Ir<sub>3</sub>RhY<sub>2</sub> [R-3m, #166] | DFT (r2SCAN) | free-carrier plasma frequency: 2.71 eV | root mean square (RMS) electron velocity on the Fermi surface: 3.15 ×10⁵ m/s | product of resistivity and mean free path: 23.2 ×10⁻¹⁶ Ω m² | lowest plasma frequency ω<sub>p</sub>: 2.69 eV | max. plasma freq.: 2.72 eV | ρ × λ (best axis): 22.9 ×10⁻¹⁶ Ω m²
Ag<sub>6</sub>BaPd<sub>6</sub> [Immm, #71] | DFT (r2SCAN) | free-carrier plasma frequency: 4.11 eV | root mean square (RMS) electron velocity on the Fermi surface: 5.91 ×10⁵ m/s | product of resistivity and mean free path: 18.1 ×10⁻¹⁶ Ω m² | lowest plasma frequency ω<sub>p</sub>: 3.68 eV | max. plasma freq.: 4.44 eV | ρ × λ (best axis): 15.4 ×10⁻¹⁶ Ω m²
rock-salt erbium arsenide | DFT (r2SCAN) | free-carrier plasma frequency: 2.03 eV | root mean square (RMS) electron velocity on the Fermi surface: 6.80 ×10⁵ m/s | product of resistivity and mean free path: 82.6 ×10⁻¹⁶ Ω m²
Ca<sub>2</sub>Pt<sub>6</sub>Sb [C2/m, #12] | DFT (r2SCAN) | free-carrier plasma frequency: 3.78 eV | root mean square (RMS) electron velocity on the Fermi surface: 4.63 ×10⁵ m/s | product of resistivity and mean free path: 16.9 ×10⁻¹⁶ Ω m² | lowest plasma frequency ω<sub>p</sub>: 3.43 eV | max. plasma freq.: 4.33 eV | ρ × λ (best axis): 12.9 ×10⁻¹⁶ Ω m²
AlPd<sub>9</sub>V<sub>2</sub> [P4/mmm, #123] | DFT (r2SCAN) | free-carrier plasma frequency: 3.27 eV | root mean square (RMS) electron velocity on the Fermi surface: 3.18 ×10⁵ m/s | product of resistivity and mean free path: 16.3 ×10⁻¹⁶ Ω m² | lowest plasma frequency ω<sub>p</sub>: 1.73 eV | max. plasma freq.: 3.81 eV | ρ × λ (best axis): 12.3 ×10⁻¹⁶ Ω m²
As<sub>2</sub>Se<sub>3</sub>SnY<sub>6</sub> [C2/m, #12] | r2SCAN+rVV10 | free-carrier plasma frequency: 3.88 eV | root mean square (RMS) electron velocity on the Fermi surface: 7.12 ×10⁵ m/s | product of resistivity and mean free path: 23.9 ×10⁻¹⁶ Ω m² | lowest plasma frequency ω<sub>p</sub>: 3.71 eV | max. plasma freq.: 3.96 eV | ρ × λ (best axis): 22.2 ×10⁻¹⁶ Ω m²
SbTe<sub>3</sub>Ti<sub>3</sub> [P6<sub>3</sub>/m, #176] | r2SCAN+rVV10 | free-carrier plasma frequency: 1.11 eV | root mean square (RMS) electron velocity on the Fermi surface: 1.74 ×10⁵ m/s | product of resistivity and mean free path: 80.9 ×10⁻¹⁶ Ω m² | lowest plasma frequency ω<sub>p</sub>: 0.88 eV | max. plasma freq.: 1.45 eV | ρ × λ (best axis): 52.8 ×10⁻¹⁶ Ω m²
AgCu<sub>3</sub> [P-1, #2] | DFT (r2SCAN) | free-carrier plasma frequency: 8.35 eV | root mean square (RMS) electron velocity on the Fermi surface: 11.1 ×10⁵ m/s | product of resistivity and mean free path: 8.04 ×10⁻¹⁶ Ω m² | lowest plasma frequency ω<sub>p</sub>: 7.93 eV | max. plasma freq.: 8.63 eV | ρ × λ (best axis): 7.64 ×10⁻¹⁶ Ω m²
Nb<sub>4</sub>TaW<sub>3</sub> [Pmna, #53] | DFT (r2SCAN) | free-carrier plasma frequency: 7.36 eV | root mean square (RMS) electron velocity on the Fermi surface: 6.14 ×10⁵ m/s | product of resistivity and mean free path: 6.13 ×10⁻¹⁶ Ω m² | lowest plasma frequency ω<sub>p</sub>: 7.35 eV | max. plasma freq.: 7.38 eV | ρ × λ (best axis): 6.06 ×10⁻¹⁶ Ω m²
Au<sub>2</sub>SbSn [P4/mmm, #123] | DFT (r2SCAN) | free-carrier plasma frequency: 9.39 eV | root mean square (RMS) electron velocity on the Fermi surface: 13.4 ×10⁵ m/s | product of resistivity and mean free path: 7.76 ×10⁻¹⁶ Ω m² | lowest plasma frequency ω<sub>p</sub>: 9.12 eV | max. plasma freq.: 9.52 eV | ρ × λ (best axis): 7.50 ×10⁻¹⁶ Ω m²
ErCoGa [Pnma] | DFT (r2SCAN) | free-carrier plasma frequency: 2.43 eV | root mean square (RMS) electron velocity on the Fermi surface: 2.56 ×10⁵ m/s | product of resistivity and mean free path: 23.1 ×10⁻¹⁶ Ω m² | lowest plasma frequency ω<sub>p</sub>: 1.84 eV | max. plasma freq.: 2.94 eV | ρ × λ (best axis): 16.6 ×10⁻¹⁶ Ω m²
Cr3GeN [Cmcm] | DFT (r2SCAN) | free-carrier plasma frequency: 2.28 eV | root mean square (RMS) electron velocity on the Fermi surface: 2.05 ×10⁵ m/s | product of resistivity and mean free path: 22.4 ×10⁻¹⁶ Ω m² | lowest plasma frequency ω<sub>p</sub>: 1.09 eV | max. plasma freq.: 3.14 eV | ρ × λ (best axis): 13.3 ×10⁻¹⁶ Ω m²
AlAsC<sub>2</sub>Nb<sub>4</sub> [P-6m2, #187] | DFT (r2SCAN) | free-carrier plasma frequency: 4.22 eV | root mean square (RMS) electron velocity on the Fermi surface: 5.16 ×10⁵ m/s | product of resistivity and mean free path: 15.4 ×10⁻¹⁶ Ω m² | lowest plasma frequency ω<sub>p</sub>: 2.15 eV | max. plasma freq.: 4.93 eV | ρ × λ (best axis): 11.3 ×10⁻¹⁶ Ω m²
Fe<sub>3</sub>Sc<sub>2</sub>W [P6<sub>3</sub>/mmc, #194] | DFT (r2SCAN) | free-carrier plasma frequency: 2.55 eV | root mean square (RMS) electron velocity on the Fermi surface: 2.08 ×10⁵ m/s | product of resistivity and mean free path: 17.4 ×10⁻¹⁶ Ω m² | lowest plasma frequency ω<sub>p</sub>: 2.02 eV | max. plasma freq.: 2.78 eV | ρ × λ (best axis): 15.3 ×10⁻¹⁶ Ω m²
Ti2MoRh [P4/mmm] | DFT (r2SCAN) | free-carrier plasma frequency: 5.06 eV | root mean square (RMS) electron velocity on the Fermi surface: 4.87 ×10⁵ m/s | product of resistivity and mean free path: 10.5 ×10⁻¹⁶ Ω m² | lowest plasma frequency ω<sub>p</sub>: 4.61 eV | max. plasma freq.: 5.86 eV | ρ × λ (best axis): 7.81 ×10⁻¹⁶ Ω m²
Be<sub>8</sub>Mo<sub>3</sub>Ru [P3m1, #156] | DFT (r2SCAN) | free-carrier plasma frequency: 3.74 eV | root mean square (RMS) electron velocity on the Fermi surface: 4.23 ×10⁵ m/s | product of resistivity and mean free path: 15.9 ×10⁻¹⁶ Ω m² | lowest plasma frequency ω<sub>p</sub>: 3.64 eV | max. plasma freq.: 3.93 eV | ρ × λ (best axis): 14.8 ×10⁻¹⁶ Ω m²